{"formula": "ordered Si0.5Sn0.5", "sg": "P6_3mc", "xc": "MACE-MPA-0 (machine-learned potential)", "structural energy difference relative to the P3m1 form [meV atom⁻¹]": 0.65}